First-principles data

According to DFT (r2SCAN), SrCu2SiSe4 (I222) has a computed band gap of 0.65 eV.
According to PET-OMAD-S+D3(BJ) (machine-learned potential), InGaAl2P4 (I-42m) has an isotropic average of the lattice thermal conductivity tensor at room temperature of 24.93 W/mK, a lattice thermal conductivity perpendicular to the c axis at room temperature of 27.18 W/mK, a c-axis κ_lat at room temperature of 20.43 W/mK and an orientation-averaged phonon thermal conductivity at room temperature for isotopically pure material of 25.09 W/mK.
According to r2SCAN+U+rVV10, MnRuOBr4 (P2/m) has a net spin moment of 0.00 μ_B/atom.
According to hybrid DFT (HSE06), KZn2ReN4 (I-42m) has a computed band gap of 1.54 eV.
At the DFT (PBEsol) level, BaSr3S4 (Pm-3m) shows a longitudinal wave speed cL in a polycrystal of 4.892 km/s, a speed of sound (shear waves, polycrystal) of 2.847 km/s and a θD from elastic constants of 309.4 K.
According to r2SCANh, BaMg2P2 (P-3m1) has a computed direct gap Eg,dir of 2.639 eV.
According to AM05, V2C (P-3m1) has an electronic density of states near the Fermi level (within about 0.2 eV) of 0.526 states/eV per atom and an average Fermi velocity of 2.119 10⁵ m/s.
According to PBEsol+DMFT at 600 K with U = 4.2 eV, MnTcO3 (R-3) (u: 4.2, double counting: following, kelvin: 600) has a smaller of the magnetic-ion shares of the valence and conduction band edge states in DMFT, taken as 0 when no gap exists or a wide band sets it of 65 %.